{"compound": "Na2Zn2Si2O7", "space_group": "Ama2, #40", "method": "r²SCANh", "remark": "without LO-TO splitting", "highest zone-center phonon [cm⁻¹]": 1038}